Simulation summary

BiGeLa₄Se₂ (P2/m) by r2SCAN+rVV10 → width of the hyperbolic frequency range 0.00 eV, average imaginary part of the interband relative permittivity (800–2500 nm) 4.2
O₄SnV (Cmmm) by HSE06 hybrid DFT → electronic dielectric constant 5.30, n 2.30, Δn 0.290, R (below E_g) 0.156, electronic polarizability 9.23 Å³ per formula unit
C₁₀H₁₀Cl₂N₂O₈ (P2₁/c) by r2SCAN meta-GGA → bandgap (r2SCAN, SOC not included) 2.81 eV
BaCuLaTe₃ (Cmcm) by r2SCAN+rVV10 → bulk modulus K 38 GPa
AgHg2AlSe4 (I-42m), (001) surface by r2SCAN+rVV10 → surface semi-local DFT electron affinity (EA) 4.99 eV, semilocal ionisation potential IP = E_vac − E_V 5.49 eV
RbPb2YF8 (Pmmm) by r2SCAN meta-GGA → shortest Y–F distance 2.26 angstrom, shortest Pb–F distance 2.40 angstrom, shortest Rb–F distance 2.68 angstrom
F₃N (P2₁3) by r2SCAN+rVV10 → G-modulus 4 GPa, Young's modulus E 9 GPa
NPtTi₂V (P4/mmm) by r2SCAN meta-GGA → cell volume per atom 13.2 Å³ per atom
Mg₃Sn₈Sr₃ (Immm) by r2SCAN meta-GGA → cell volume per atom 29.2 Å³ per atom
InO₃Sb (R3m) by r2SCAN meta-GGA → E_hull 78 meV atom⁻¹, cohesive energy (E_coh) 4.24 eV/atom, calculated density 5.99 g/cm^3, spin-orbit-corrected formation energy per atom -1.543 eV/atom
Co2VGa (Fm-3m) by r2SCAN+rVV10 → magnetic moment 0.50 μB per atom [measured: saturation moment per atom = 0.48 μB (L2_1 Heusler)]
MgZrCo2 (P4/mmm) by r2SCAN meta-GGA → optical absorption per unit volume of a small spherical particle in water between 400 and 700 nm 13 μm²/μm³, optical absorption per unit volume of a small spherical particle in water between 700 and 1350 nm 3.5 μm²/μm³